Calculated properties

According to r²SCAN, NiCu7 [Fm-3m] has a maximum phonon energy of 33 meV.
At the r²SCAN level, NaBa2O [Cmme] shows a maximum phonon energy of 49 meV.
According to PBEsol + spin-orbit coupling, CaAuAl [Pnma] has a maximum phonon energy of 34 meV.
At the PBEsol + spin-orbit coupling level, beta-Sn shows a maximum phonon energy of 17 meV.
At the PBEsol on HSE06 bands level, free carriers (electrons) in beta-Ge3N4 shows a maximum phonon energy of 115 meV.
At the r²SCAN level, cubic Laves phase CaPd2 shows a maximum phonon energy of 31 meV.
According to PBEsol + spin-orbit coupling, ZrIrSi [Pnma] has a maximum phonon energy of 52 meV.
At the PBEsol + spin-orbit coupling level, Hf4AlC2S [P-6m2] shows a maximum phonon energy of 79 meV.
According to r²SCAN, La2MgNi2 [P4/mbm] has a maximum phonon energy of 26 meV.
At the PBEsol on HSE06 bands level, free carriers (electrons) in CuAu-ordered GaAs0.5P0.5 shows a maximum phonon energy of 45 meV.
At the PBEsol + spin-orbit coupling level, Nb6AlTe [Pm-3] shows a maximum phonon energy of 37 meV.
According to r²SCAN, Ba3Nb4O12 [Im-3m] has a maximum phonon energy of 96 meV.